First-principles data

Hf2TaNi4 (space group I4/mmm)
functional: r2SCAN meta-GGA
total spin moment: 0.00 μB per formula unit